Calculated properties

When VNbC2 (P-6m2) is calculated with MS2, the unit cell volume is 40.16 Å³ and the number of formula units Z is 1.

When TbNi2As2 (P4/nmm) is calculated with DFT-r2SCAN, the volume of the unit cell is 158.6 Å³ and the number of formula units Z is 2.

We ran DFT-r2SCAN on InTiWN2 (P3m1) and found that its volume of the unit cell is 63.30 Å³, its number of formula units Z is 1 and its volume per atom is 12.66 Å³.

We ran DFT-r2SCAN on Na3Er2PuS6 (C2/m) and found that its unit cell volume is 544.8 Å³ and its number of atoms in the cell is 24.

We ran PET-OMAD-S (machine-learned potential) on Mg2SiGePSb3 (P1) and found that its cell volume V is 222.1 Å³ and its number of formula units Z is 1.

We ran DFT-PBEsol on K3LuNb2O8 (P-3m1) and found that its conventional cell volume is 238.1 Å³, its number of atoms in the cell is 14 and its volume per atom is 17.00 Å³.

We ran DFT-r2SCAN on Ca5Mg4 (C2/m) and found that its volume of the conventional unit cell is 591.7 Å³ and its number of formula units Z is 2.

When mercurous bromide (I4/mmm) is calculated with r²SCAN+rVV10, the volume of the conventional unit cell (8 atoms) is 238.9 Å³.

We ran DFT-PBE on stishovite (silica) (P42/mnm) and found that its unit-cell volume (6 atoms) is 48.30 Å³.

We ran DFT-r2SCAN on Li2MgGa (F-43m) and found that its unit cell volume is 273.1 Å³ and its number of atoms in the cell is 16.

When Na2Hg3S4 (P-1) is calculated with r²SCAN+rVV10, the unit cell volume (Z = 1) is 223.8 Å³.

When KCu4AsS4 (P21) is calculated with HSEsol, the unit cell volume is 381.8 Å³ and the number of atoms in the cell is 20.

When CdHgTe2 (R3m) is calculated with DFT-PBEsol, the unit-cell volume (hexagonal axes, 24 atoms) is 824.0 Å³.

We ran DFT-r2SCAN on LiNi3Ga4 (Im-3m) and found that its unit cell volume is 194.2 Å³ and its number of atoms in the cell is 16.

When AuGa3 (Pm-3n) is calculated with r²SCAN+SOC, the volume of the unit cell is 140.3 Å³ and the number of atoms in the cell is 8.

We ran rev-vdW-DF2 on ZnSnSeTe (P-6m2) and found that its cell volume is 273.0 Å³, its number of formula units Z is 2 and its volume per atom is 34.13 Å³.